{"compound": "(Al₂O₃)₀.₄₉₆(SiO₂)₀.₃₇₄(Y₂O₃)₀.₁₃ glass", "method": "r²SCAN+rVV10", "remark": "a learned potential made the glass", "site-averaged Al Born charge [e]": 2.72, "site-averaged O Born charge [e]": -1.83, "site-averaged Si Born charge [e]": 3.14, "site-averaged Y Born charge [e]": 3.58}
{"compound": "MnRbS₂", "space_group": "Fddd", "method": "r²SCAN+rVV10", "shortest Mn–S distance [Å]": 2.18, "shortest Rb–S distance [Å]": 3.40}
{"compound": "In₉Ni₄Pr₁₁(110) slab", "space_group": "Cmmm", "system": "top layer half a plane of Pr, then PrIn", "method": "r2SCAN", "displacement of surface praseodymium atoms away from the middle of the slab [Å]": -0.10}
{"compound": "1T-niobium diselenide", "system": "+1.2% axial strain in the [11̄00] direction", "method": "GFN1-xTB (tight binding)", "calculated E_gap [eV]": 0.00, "measured": "unstrained NbSe2 (trigonal prismatic polymorph): band gap = 0 eV (a metal, no gap)"}
{"compound": "CaNi5Al7", "space_group": "Imm2", "method": "r2SCAN", "real part of the dielectric function at 633 nm": -4.3, "ε″(633 nm)": 14}
{"compound": "Mg30CoMnO32", "space_group": "P4/mmm", "method": "r²SCAN+U", "heat of formation [eV/atom]": -2.95}
{"compound": "AlAs₄GaIn₂", "space_group": "Pm", "method": "PBEsol", "mean atomic volume [Å3/atom]": 25.4}
{"compound": "helium", "space_group": "Im3̄m", "method": "G0W0+BSE", "lowest direct exciton binding energy [eV]": 5.907, "lowest bright exciton energy [eV]": 21.85, "refractive index at 589 nm including excitonic effects": 1.107}
{"compound": "beta-silicon nitride", "space_group": "P6₃/m", "system": "Mg–Si complex (Mg_Si–Si_N)", "method": "HSE06", "metastable ε(3+/2+) − Ev [eV]": 2.37, "metastable Ec − ε(3+/2+) [eV]": 3.40, "metastable ε(2+/+) − Ev [eV]": 1.60, "metastable Ec − ε(2+/+) [eV]": 4.18}
{"compound": "Ca₃In₂Ni₇", "space_group": "R3̄m", "method": "r2SCAN", "heat of formation [eV/atom]": -0.14}
{"compound": "half-Heusler DyNiSb", "system": "hole transport", "method": "r²SCAN with spin–orbit coupling", "remark": "The undoped crystal's own electrons and holes change the coefficient by 10 μV/K or more up to 10¹⁹ per cm³ at 600 K and up to 10²⁰ at 900 K, and the second set's often at heavier doping and lower temperature too. Those values hang on the gap, and on giving electrons and holes the same relaxation time. In the DFT code and without spin-orbit coupling, HSE06 gives these bands a gap of 0.45 eV", "600 K Seebeck coefficient when doped to 1e+18 carriers per cubic centimeter [uV/K]": 141, "600 K Seebeck coefficient when doped to 1e+19 carriers per cubic centimeter [uV/K]": 338, "600 K Seebeck coefficient when doped to 1e+20 carriers per cubic centimeter [uV/K]": 197, "600 K Seebeck coefficient when doped to 1e+21 carriers per cubic centimeter [uV/K]": 65}
{"compound": "Ge₅S₄Se", "space_group": "C2/m", "method": "r2SCAN", "second-order elastic constant C11 [GPa]": 110, "second-order elastic constant C12 [GPa]": 43.2, "second-order elastic constant C13 [GPa]": 20.7, "second-order elastic constant C22 [GPa]": 112, "second-order elastic constant C23 [GPa]": 10.1, "second-order elastic constant C33 [GPa]": 115}
{"compound": "CdSb₄Sn₂Zn", "space_group": "I4̄", "method": "r²SCAN+rVV10 with the gap of HSE06, with independent particles", "extinction coefficient k of the film at 193 nm": 2.29, "film refractive index at 193 nm": 0.97}
{"compound": "MoRuTaTi", "space_group": "P4mm", "method": "r2SCAN", "average net Bader charge per Ti atom [e]": 1.28, "average net Bader charge per Ta atom [e]": 0.88, "average net Bader charge per Mo atom [e]": -0.79, "average net Bader charge per Ru atom [e]": -1.37}
{"compound": "ScPt(110)/Ta₃N₅(001) stack", "method": "r²SCAN+rVV10", "remark": "this method failed a lab check: work of separation", "interfacial work of separation [J m-2]": 2.77}
{"compound": "Ge₅La₂", "space_group": "Cmmm", "method": "r2SCAN", "unscreened plasma frequency [eV]": 3.42, "Fermi velocity vF (rms) [×10⁵ m/s]": 6.01, "ρλ [×10⁻¹⁶ Ω m²]": 28.4, "minimum plasma frequency [eV]": 0.98, "plasma frequency along the direction where it is highest [eV]": 4.35, "ρ0λ along the best axis [×10⁻¹⁶ Ω m²]": 18.6}